Computed values

r2SCAN predicts that monoclinic indium metaphosphate (InP3O9) [Cc] has a largest linear electro-optic coefficient of 0.99 pm/V, a maximum n³r of 4.04 pm/V and a max. EO figure of merit n³r/ε_r (ε_r parallel to the field) of 0.76 pm/V.